Formula; Space group; Functional; Mean atomic volume [Å³ per atom]
CdBi2; C2/m, #12; r2SCAN+rVV10; 29.8